Computed values

compound, symmetry, theory, cell volume (4 atoms) [Å³]
CoSi2Sn, No. 164, r2SCAN, 64.60